Ge3C [R3m] by GFN1-xTB (tight binding) -> conventional cell volume (hexagonal axes) 223.3 Å³, number of atoms in the cell 12
cubic Laves phase Ir2La by vdW-DF-C09 -> conventional cell volume 445.5 Å³, number of formula units Z 8
tetragonal ThGe2N4 [I-4] by r2SCAN -> conventional cell volume 197.1 Å³, number of formula units Z 2
cubic PbCo2Sc [Fm-3m] by HSE06 (remark: doubtful) -> conventional cell volume 274.4 Å³, number of atoms in the cell 16
tetragonal SnCd2SiAs4 [I-42m] by PBEsol -> conventional cell volume 411.9 Å³, number of formula units Z 2
orthorhombic Ti2ZrHfN4 [Cmmm] by LDA -> conventional cell volume 166.1 Å³, number of formula units Z 2
tetragonal NpOS [P4/nmm] by r2SCAN -> conventional cell volume 98.16 Å³, number of atoms in the cell 6
tetragonal Na2GeN2 [P-4m2] by HSEsol -> conventional cell volume 57.75 Å³, number of atoms in the cell 5, volume per atom 11.55 Å³
tetragonal MgB2O4 [I-4] by HSE06 -> conventional cell volume 115.5 Å³, number of formula units Z 2, volume per atom 8.250 Å³
monoclinic InCuSrTe3 [P21/m] by r²SCAN+rVV10 -> conventional cell volume 356.6 Å³, number of atoms in the cell 12
tetragonal GaSr2O4 [I4/mmm] by HSE06 -> conventional cell volume (Z = 2) 191.0 Å³, volume per atom 13.64 Å³
tetragonal NbN [I41md] by PBE -> conventional cell volume 87.49 Å³, number of atoms in the cell 8
C15 Bi2K by PBEsol -> conventional cell volume 843.9 Å³, number of atoms in the cell 24
cubic NiMgLi2 [P-43m] by PBE -> conventional cell volume (Z = 4) 237.9 Å³
cubic AgLi3 [Pm-3m] by PBEsol -> conventional cell volume 65.71 Å³, number of formula units Z 1
CrPd5Au6 [Immm] by r2SCAN (remark: not the ground state) -> conventional cell volume (24 atoms) 388.2 Å³